{"formula": "Ca2Pd2Ga", "sg": "C2/c", "case": "(100) surface, 4.8 Å film", "xc": "r²SCAN", "remark": "doubtful", "density of states within about 0.2 eV of the Fermi energy [states/eV per atom]": 0.555}